Computed values

At the DFT (r2SCAN) level, LaFeCoP2 [No. 119] shows a cell volume V (Z = 2) of 158.2 Å³.
At the MACE-MPA-0 (machine-learned potential) level, AgAl2Se3I [No. 8] shows a cell volume V of 401.0 Å³ and a number of atoms in the cell of 14.
According to Stillinger-Weber (force field), Cd2HgS3 [Imm2] has a volume of the conventional unit cell (Z = 2) of 299.2 Å³ and a volume per atom of 24.93 Å³.
At the DFT (PBEsol) level, IrZrP2 [No. 129] shows a unit cell volume of 125.0 Å³ and a number of atoms in the cell of 8.
At the HSE06+D3 level, IrSeI [No. 216] shows a unit cell volume (Z = 16) of 1221 Å³.
According to DFT (r2SCAN), Mn2SnSb [No. 59] has a unit-cell volume (Z = 2) of 168.9 Å³.
According to hybrid DFT (HSE06), BaCu3S3 [Pm-3n] has a unit cell volume of 274.7 Å³, a number of atoms in the cell of 14 and a volume per atom of 19.62 Å³.
According to LDA+U, VO2 [Fm-3m] has a unit-cell volume (Z = 4) of 103.0 Å³ and a volume per atom of 8.586 Å³.
At the PET-OMat-S (machine-learned potential) level, TiTaAl4 [No. 22] shows a volume of the conventional unit cell of 398.6 Å³, a number of atoms in the cell of 24 and a volume per atom of 16.61 Å³.
At the DFT (PBE) level, YBeSi [No. 194] shows a conventional cell volume of 104.7 Å³ and a number of formula units Z of 2.
At the DFT (r2SCAN) level, Ta4CuAu2 [No. 65] shows a unit cell volume of 235.1 Å³ and a number of atoms in the cell of 14.
According to DFT (r2SCAN), ScCuSi [No. 62] has a unit cell volume of 186.5 Å³ and a number of atoms in the cell of 12.
At the HSEsol level, NbTi2AlB [No. 123] shows a volume of the unit cell of 76.19 Å³, a number of atoms in the cell of 5 and a volume per atom of 15.24 Å³.
At the vdW-DF2 level, Ti5NbCN5 [P3m1] shows a conventional cell volume of 125.5 Å³ and a number of formula units Z of 1.
According to PET-OMat-S (machine-learned potential), Co4Pt3Pd [No. 47] has a conventional cell volume (Z = 1) of 107.2 Å³.
According to DFT (r2SCAN), Li3Mg2TaO6 [No. 12] has a unit cell volume of 225.4 Å³ and a number of atoms in the cell of 24.
At the DFT (r2SCAN) level, AlTaO4 [No. 65] shows a cell volume V (Z = 2) of 123.7 Å³ and a volume per atom of 10.31 Å³.
According to r²SCAN+rVV10, WMoO6 [No. 4] has a conventional cell volume of 202.9 Å³ and a number of formula units Z of 2.
According to DFT (r2SCAN), TaW4 [I4/m] has a volume of the unit cell (10 atoms) of 162.4 Å³.
At the DFT (r2SCAN) level, WPtAg [No. 129] shows a unit cell volume of 96.06 Å³ and a number of formula units Z of 2.
According to DFT (r2SCAN), Yb2Tl [No. 62] has a cell volume V of 352.7 Å³, a number of formula units Z of 4 and a volume per atom of 29.39 Å³.
At the DFT (r2SCAN) level, Fr2MoAgBr6 [Fm-3m] shows a cell volume (40 atoms) of 1326 Å³.
At the hybrid DFT (HSE06) level, LiCa3Ru2Ga6 [No. 160] shows a unit cell volume (hexagonal axes, Z = 3) of 661.7 Å³ and a volume per atom of 18.38 Å³.
According to DFT (PBEsol), Ti4SbN2S [P-6m2] has a unit cell volume of 103.5 Å³ and a number of formula units Z of 1.